Compound  Symmetry  Functional  Result
trigonal Cl6CsInNp  No. 149  r²SCAN+U  magnitude of the Np spin magnetic moment with spin-orbit coupling 2.74 μ_B; net spin magnetic moment including spin–orbit interaction 2.87 μB per formula unit
monoclinic AmBiO6Sr2  No. 14  DFT-r2SCAN  magnitude of the Am spin magnetic moment with spin-orbit coupling 3.93 μ_B